Computed values

Compound  Space group  Case  Theory  Remark  Result
La5In  P-62m, No. 189  -  r2SCAN  -  ρλ product along the least favorable axis 21.0 ×10⁻¹⁶ Ω m²
LaBiS  P4/nmm, No. 129  (001) biaxial strain, ε = -2.4%  HSEsol  doubtful: the k-mesh, or the interpolation on it, may be too coarse  density of states within about 0.2 eV of the Fermi energy 0.093 states/eV per atom